DFT results

With r²SCAN, we obtain for La$_3$PdGe$_3$ (Imm2) a single-crystal elastic constant C11 of 107 GPa, a single-crystal elastic constant C12 of 48.3 GPa, a single-crystal elastic constant C13 of 56.0 GPa, a single-crystal elastic constant C22 of 113 GPa, a single-crystal elastic constant C23 of 40.6 GPa and a single-crystal elastic constant C33 of 126 GPa. With r²SCAN+U, we obtain for Ni$_6$OF$_{11}$ (Amm2) a single-crystal elastic constant C44 of 12.3 GPa, a single-crystal elastic constant C55 of 47.0 GPa and a single-crystal elastic constant C66 of 44.7 GPa. With r²SCAN+rVV10, we obtain for C$_4$H$_6$Cl$_4$Cu$_4$N$_4$ (P2$_1$/c) a single-crystal elastic constant C11 of 45.0 GPa, a single-crystal elastic constant C12 of 26.6 GPa, a single-crystal elastic constant C13 of 24.8 GPa, a single-crystal elastic constant C22 of 47.9 GPa, a single-crystal elastic constant C23 of 28.6 GPa and a single-crystal elastic constant C33 of 50.8 GPa. Calculations on La$_2$AuAs$_2$O (C2/m) with r²SCAN (remark: elastically unstable) yield a single-crystal elastic constant C11 of 109 GPa, a single-crystal elastic constant C12 of 52.2 GPa, a single-crystal elastic constant C13 of 39.6 GPa, a single-crystal elastic constant C22 of 173 GPa, a single-crystal elastic constant C23 of 68.3 GPa and a single-crystal elastic constant C33 of 169 GPa. Calculations on Ni$_6$Ge$_2$As (P-62m) with r²SCAN yield a single-crystal elastic constant C11 of 267 GPa, a single-crystal elastic constant C12 of 142 GPa, a single-crystal elastic constant C13 of 173 GPa, a single-crystal elastic constant C33 of 172 GPa and a single-crystal elastic constant C44 of 80.5 GPa. With r²SCAN, we obtain for La$_2$Fe$_2$S$_5$ (Cmc2$_1$) a single-crystal elastic constant C11 of 144 GPa, a single-crystal elastic constant C12 of 62.1 GPa, a single-crystal elastic constant C13 of 54.0 GPa, a single-crystal elastic constant C22 of 129 GPa, a single-crystal elastic constant C23 of 45.9 GPa and a single-crystal elastic constant C33 of 114 GPa. Calculations on V$_6$WMn$_2$ (C2/m) with r²SCAN yield a single-crystal elastic constant C11 of 365 GPa, a single-crystal elastic constant C12 of 147 GPa, a single-crystal elastic constant C13 of 180 GPa, a single-crystal elastic constant C22 of 401 GPa, a single-crystal elastic constant C23 of 163 GPa and a single-crystal elastic constant C33 of 352 GPa. Calculations on MnVO$_3$-II with r²SCAN+U yield a single-crystal elastic constant C11 of 370 GPa, a single-crystal elastic constant C12 of 125 GPa, a single-crystal elastic constant C13 of 162 GPa, a single-crystal elastic constant C22 of 337 GPa, a single-crystal elastic constant C23 of 99.3 GPa and a single-crystal elastic constant C33 of 312 GPa. With r²SCAN, we obtain for V$_6$Mo$_5$Fe (Immm) a single-crystal elastic constant C44 of 57.3 GPa, a single-crystal elastic constant C55 of 130 GPa and a single-crystal elastic constant C66 of 61.0 GPa. With r²SCAN, we obtain for K$_3$Ta(O$_2$)$_4$ (potassium tetraperoxotantalate) (I-42m) a single-crystal elastic constant C11 of 90.1 GPa, a single-crystal elastic constant C12 of 28.6 GPa, a single-crystal elastic constant C13 of 16.9 GPa, a single-crystal elastic constant C33 of 54.0 GPa, a single-crystal elastic constant C44 of 12.7 GPa and a single-crystal elastic constant C66 of 17.3 GPa. With r²SCAN+U, we obtain for orthorhombic samarium manganite a single-crystal elastic constant C44 of 90.4 GPa, a single-crystal elastic constant C55 of 80.2 GPa and a single-crystal elastic constant C66 of 97.0 GPa. With r²SCAN, we obtain for BaPt(AsO$_4$)$_2$ (P-3) a single-crystal elastic constant C15 of -3.1 GPa. Calculations on MgCoF6 (R-3) with r²SCAN+U yield a single-crystal elastic constant C15 of -8.3 GPa. Calculations on Ag$_3$BiTe$_3$ (R-3) with r²SCAN+rVV10 yield a single-crystal elastic constant C11 of 55.6 GPa, a single-crystal elastic constant C12 of 29.4 GPa, a single-crystal elastic constant C13 of 27.5 GPa, a single-crystal elastic constant C33 of 68.8 GPa, a single-crystal elastic constant C44 of 16.6 GPa and a single-crystal elastic constant C14 of 2.1 GPa. Calculations on MgCuSi$_2$As$_4$ (I-4) with r²SCAN yield a single-crystal elastic constant C16 of -2.0 GPa. Calculations on ScCo3Zn9 (C2/m) with r²SCAN yield a single-crystal elastic constant C11 of 208 GPa, a single-crystal elastic constant C12 of 70.3 GPa, a single-crystal elastic constant C13 of 66.6 GPa, a single-crystal elastic constant C22 of 156 GPa, a single-crystal elastic constant C23 of 113 GPa and a single-crystal elastic constant C33 of 146 GPa.